First-principles data

Calculations on In8Sn3 (C2/m) with DFT (r2SCAN) yield a conventional cell volume (Z = 2) of 585.5 Å³.

Calculations on Mg2Pd5Au2 (C2/m) with DFT (r2SCAN) yield a conventional cell volume of 284.2 Å³ and a number of atoms in the cell of 18.

With r2SCAN+U, we obtain for FeInVF6 (C2) a conventional cell volume of 298.6 Å³ and a number of atoms in the cell of 18.

With PBE+D3(BJ), we obtain for Hf4SSe6Te (P3m1) a conventional cell volume of 292.1 Å³ and a number of atoms in the cell of 12.

With DFT (r2SCAN), we obtain for KAsS2 (P-3m1) a conventional cell volume of 92.63 Å³ and a number of atoms in the cell of 4.

With r2SCAN-L, we obtain for PbGeP2 (I-42d) a conventional cell volume (Z = 4) of 382.4 Å³ and a volume per atom of 23.90 Å³.

Calculations on B2 RhAl (Pm-3m) with DFT (r2SCAN) yield a conventional cell volume (2 atoms) of 26.40 Å³ and a volume per atom of 13.20 Å³.

Calculations on NaTlZn2S4 (R-3m) with DFT (r2SCAN) yield a conventional cell volume (hexagonal axes, 24 atoms) of 504.2 Å³.

Calculations on K5AuPAs (P63mc) with PET-MAD-S 1.6+D3(BJ) (machine-learned potential) yield a conventional cell volume (16 atoms) of 517.8 Å³.

Calculations on NaCrTe2 (P-3m1) with DFT (PBE) yield a conventional cell volume of 106.4 Å³ and a number of formula units Z of 1.

Calculations on Nb2W2CN (P4mm) with DFT (r2SCAN) yield a conventional cell volume (Z = 1) of 76.38 Å³.

Calculations on Zn2TeSe (P-4m2) with Stillinger-Weber (force field) yield a conventional cell volume (4 atoms) of 102.6 Å³.

Calculations on Ti15RuS32 (R-3m) with DFT (r2SCAN) yield a conventional cell volume (hexagonal axes, 144 atoms) of 2809 Å³.

With r2SCAN+D3(BJ), we obtain for C10H12Sb2O4 (P-1) a conventional cell volume of 324.9 Å³ and a number of atoms in the cell of 28.

With DFT (PBEsol), we obtain for Mn6PdPt3Ni4 (P1) (remark: not the ground state) a conventional cell volume of 184.1 Å³ and a number of atoms in the cell of 14.

Calculations on Ca2NiGa3Al4 (P-4m2) with DFT (PBEsol) yield a conventional cell volume of 186.1 Å³, a number of formula units Z of 1 and a volume per atom of 18.61 Å³.